Calculated properties

Within r²SCAN+rVV10, amorphous Al79Y21 oxide (remark: a learned potential made the glass) is found to have a harmonic specific heat at 500 K of 0.827 kJ/(kg K) and a harmonic specific heat at 600 K of 0.867 kJ/(kg K).

HfZrGe (P-62m) was studied in r2SCAN meta-GGA, where its average Hf Bader charge equals 0.86 e, its average Zr Bader charge equals 1.10 e and its average Ge Bader charge equals -1.96 e.

Electrons in Cu3VO4 (I-42m) was studied in HSE06+SOC, where its Seebeck coefficient at 300 K and a carrier concentration of 1e+18 cm⁻³ equals -444 μV/K, its Seebeck coefficient at 300 K and a carrier concentration of 1e+19 cm⁻³ equals -251 μV/K, its Seebeck coefficient at 300 K and a carrier concentration of 1e+20 cm⁻³ equals -102 μV/K and its Seebeck coefficient at 300 K and a carrier concentration of 1e+21 cm⁻³ equals -75 μV/K.

Li_Sr in SrCaSi (Pnma) (in the growth regime where the defect forms most readily) was studied in r²SCAN with HSE06 band edges, where its formation energy ΔEf with the Fermi level at the center of the bandgap equals 0.92 eV.

Within r2SCAN meta-GGA, ZnSnGe2O6 (C2/c) (at T = 300 K) is found to have a size of cubic forces relative to harmonic forces in per cent for classical thermal motion of 16, a 4ph percentage of the scattering rate of heat-carrying modes of 37 and a percentage of lattice thermal conductivity from wave-like tunnelling of 43.

Within r2SCAN meta-GGA, SrCa3IrO6 (C2) is found to have a vibrational contribution to the free energy at 50 K of 55 meV per atom, a vibrational contribution to the free energy at 100 K of 54 meV per atom, a vibrational contribution to the free energy at 200 K of 43 meV per atom, a vibrational contribution to the free energy at 298 K of 25 meV per atom, a vibrational contribution to the free energy at 600 K of -71 meV per atom and a vibrational contribution to the free energy at 1000 K of -254 meV per atom.

Within r2SCAN meta-GGA, ZrAgZn2 (Cmcm) is found to have a density of electronic states at εF of 0.61 per eV per atom.

Within r2SCAN meta-GGA, the (100) surface of Ba2MgGe2O7 (P-421m) (ending in O over Ba) is found to have a height of occupied surface states above the valence-band maximum (VBM) of 1.04 eV and an average surface stress (fxx + fyy)/2 (positive in tension) of 0.3 N/m.

Within r²SCAN+SOC, Ba3Mg2Cu2Sb4 (P-3m1) (remark: The undoped crystal's own electrons and holes change the coefficient by 10 μV/K or more up to 10¹⁹ per cm³ at 600 K and up to 10¹⁹ at 900 K, and the second set's often at heavier doping and lower temperature too. Those values hang on the gap, and on giving electrons and holes the same relaxation time. r2SCAN usually makes a gap too narrow. HSE06 gives these bands a gap of 0.56 eV) is found to have an undoped Seebeck coefficient at 300 K of 270 μV/K, an undoped Seebeck coefficient at 600 K of 101 μV/K and an undoped Seebeck coefficient at 900 K of 53 μV/K.

Within r²SCAN+U, KCaPuF6 (P-31c) is found to have a Pu-site μ_spin magnitude (incl. SOC) of 4.24 Bohr magnetons and a total ms (with SOC) of 4.86 μB per formula unit.

Fm-3m Au(111) on Pnma SrTa2O6(100) was studied in r²SCAN+rVV10 with HSE06 band edges (remark: this method failed a lab check: a barrier's change between two metals on one substrate), where its electron barrier height equals 1.19 eV and its hole barrier height equals 3.61 eV.

Hole carriers in CaSc2O4 (Cmcm) was studied in r²SCAN+SOC, where its Seebeck coefficient at 900 K and a carrier concentration of 1e+18 cm⁻³ equals 782 μV/K, its Seebeck coefficient at 900 K and a carrier concentration of 1e+19 cm⁻³ equals 584 μV/K, its Seebeck coefficient at 900 K and a carrier concentration of 1e+20 cm⁻³ equals 386 μV/K and its Seebeck coefficient at 900 K and a carrier concentration of 1e+21 cm⁻³ equals 198 μV/K.

Ca2BiVO6 (Cmc2_1) was studied in r2SCAN meta-GGA, where its shear modulus G equals 31.7 GPa, its E-modulus equals 82.4 GPa, its transverse contraction ratio equals 0.30, its calculated density equals 4.93 g/cc, its bulk modulus equals 63.5 GPa and its elastic anisotropy index Aᵁ equals 1.5.

jarosite-type KFe3(SeO4)2(OH)6 was studied in r²SCAN+U, where its effective mass of electrons equals 6.80 m_e.

Within r²SCAN+U, Mg3Mn3(AsO4)4 (P2_1/c) is found to have a hole effective mass along [010] of 49 m_e.

Within r2SCAN meta-GGA, TaAl12 (Im-3) is found to have a ⟨V_Bader⟩(Ta) of 26.6 Å³ and a ⟨V_Bader⟩(Al) of 16.2 Å³.

AgGaO2 (I-42d) was studied in HSE06 hybrid DFT, where its ε∞ equals 4.03, its refractive index n equals 2.01, its birefringence magnitude equals 0.043, its sub-gap reflectivity R equals 0.112 and its electronic polarisability equals 6.49 Å³ per formula unit.

Fr2NbOCl5 (I4mm) was studied in r²SCAN+rVV10, where its cell volume per atom equals 30 Å3/atom.

Within r2SCAN meta-GGA, Hf2TiNiCu2Al3 (Amm2) is found to have a worst-axis ρ0λ of 52.5 ×10⁻¹⁶ Ω m².

An isolated Zn solute atom in Ti3AlC4 (Pm-3m) was studied in r2SCAN meta-GGA (remark: it replaces C), where its dissolution enthalpy under solute-saturated conditions equals 0.96 eV and its volume change of the host lattice equals 11.0 Å³ per solute atom.

MgMnAlS4 (Imma) was studied in r2SCAN meta-GGA, where its E_f equals -1.2 eV per atom.

Ba3CdNb2O9 (P-3m1) was studied in r²SCAN shifted to the HSE06 gap, where its photon energy at which the direct absorption coefficient reaches 1 μm⁻¹ equals 4.72 eV, its calculated energy difference ΔE (absorption onset minus band gap) equals 0.23 eV, its photon energy at which the direct absorption coefficient reaches 10 μm⁻¹ equals 4.91 eV, its direct optical absorption coefficient α at λ = 589 nm equals 0.00 per μm and its maximum theoretical PV efficiency for a 0.5-micrometer-thick absorber (direct absorption only) equals 0.0 %.

Within r2SCAN meta-GGA, the (110) HfMo surface (Pm-3m) is found to have a work function of 4.5 eV.

Within G0W0 with the Bethe-Salpeter equation (from r²SCAN), Zn7Be5Si6O24 (P1) is found to have a lowest G₀W₀-BSE excitation energy at Q = 0 of 6.22 eV.